First-principles data

VSI (space group C2/m) by r2SCAN+rVV10 (remark: the magnetic order is undecided) => lead of parallel spins over the best other order 1 meV per magnetic atom